First-principles data

Compound, Symmetry, Theory, Result
Bi2Sb2S3Se3, P1, SevenNet-0+D3(BJ) (machine-learned potential), conventional cell volume 259.1 Å³; number of atoms in the cell 10; volume per atom 25.91 Å³
SrZn2P2, I4/mmm, SCAN, cell volume 198.9 Å³; number of formula units Z 2